Within DFT (r2SCAN), monoclinic Hf(Se2O5)(SeO4) in Cc is found to have an energy above the convex hull of 28 meV/atom, a cohesive energy per atom of 4.43 eV atom⁻¹, a density ρ of 4.49 g/cm³ and a DFT+SOC formation energy of -1.387 eV atom⁻¹.
tetragonal Ac2H5 in I41/amd was studied in DFT (r2SCAN), where its interband contribution to ε2 at 0.5 eV equals 14, its interband contribution to ε2 at 0.75 eV equals 1.5, its interband contribution to ε2 at 1 eV equals 0.83, its interband contribution to ε2 at 1.25 eV equals 2.6, its interband contribution to ε2 at 1.5 eV equals 4.3 and its interband contribution to ε2 at 2 eV equals 6.2.
Measurements on Gd (P63/mmc) find a density of 7.895 g/cm³ (hexagonal). Within DFT (r2SCAN), hcp Gd is found to have a density ρ of 7.68 g/cm³, an energy relative to the most stable decomposition products of 0 meV/atom and a DOS at the Fermi level of 0.56 per eV per atom.
Within G0W0+BSE, rhombohedral CsIO3 in R3m is found to have an electron–hole binding energy of the lowest direct excitonic state of 0.881 eV, a photon energy of the first optically allowed exciton resonance of 4.154 eV and a n at 589 nm including e–h interaction of 1.875.
Within r2SCAN+rVV10, trigonal MgPuBr6 in P-31m is found to have a number of 6d electrons per plutonium atom in filled states of 2.3, a number of 5f electrons per plutonium atom in filled states of 5.0, an occupied Pu 5f band centre relative to the VBM of -1.21 eV, a number of 4p electrons per bromine atom in filled states of 5.3 and an occupied Br 4p band centre relative to the VBM of -1.52 eV.
Ca2MgIr4Ge3 in P-4m2 was studied in DFT (r2SCAN), where its bulk modulus B0 equals 138 GPa.
tetragonal LaFeSi in P4/nmm was studied in DFT (r2SCAN), where its maximum spin moment within an atomic sphere equals 2.42 μB.
Within DFT (r2SCAN), NaLiCuH3 in P21/m is found to have a Vzz at the Na nucleus of -1.22 ×10²¹ V/m², an asymmetry parameter of the electric field gradient at Na of 0.97, a magnitude of the Na quadrupole coupling constant of 3.08 MHz, a highest zero-field quadrupole resonance frequency of the Na nuclei of 1.76 MHz, a Vzz at the Li nucleus of 0.068 ×10²¹ V/m² and an asymmetry parameter of the electric field gradient at Li of 0.10.
Within HISS, monoclinic Ag2NiPbO4 in P2/m (remark: not the ground state) is found to have a volume per atom of 13.9 Å3/atom.
Conduction-band electrons in orthorhombic LaBS3 in Pna21 was studied in r2SCAN + spin-orbit coupling, where its thermopower S with 1e+18 carriers/cm³ at 600 K equals -776 uV/K, its thermopower S with 1e+19 carriers/cm³ at 600 K equals -578 uV/K, its thermopower S with 1e+20 carriers/cm³ at 600 K equals -379 uV/K and its thermopower S with 1e+21 carriers/cm³ at 600 K equals -180 uV/K.
tetragonal Rb4CuHg3F12 in I4/mmm was studied in DFT (r2SCAN), where its energy above the convex hull equals 18 meV/atom, its cohesive energy per atom equals 3.15 eV atom⁻¹, its density ρ equals 5.80 g/cm³ and its DFT+SOC formation energy equals -2.200 eV atom⁻¹.
orthorhombic MgGaON in Pca21 was studied in DFT (r2SCAN), where its me* equals 0.27 m₀.
Zn2Pd3O8 in C2/m was studied in DFT (r2SCAN), where its highest polar LO phonon frequency equals 688 1/cm.
In experiments on V2B3 (Cmcm), the formation enthalpy is -345.18 kJ/mol (298 K). orthorhombic V2B3 in Cmcm was studied in r2SCAN+rVV10, where its ΔEf equals -0.86 eV atom⁻¹.
a cubic Bi4Si3O12(110)/cubic PtP2(110) stack was studied in r2SCAN+rVV10 with HSE06 band edges, where its valence band offset (Bi4Si3O12 relative to PtP2) equals -1.90 eV and its conduction band offset (Bi4Si3O12 relative to PtP2) equals 1.18 eV.
Within DFT (r2SCAN), tetragonal Ba2Pt3ZnGa4 in P-4m2 is found to have a magnitude of the Zn quadrupole coupling constant of 1.52 MHz and a highest zero-field quadrupole resonance frequency of the Zn nuclei of 0.457 MHz.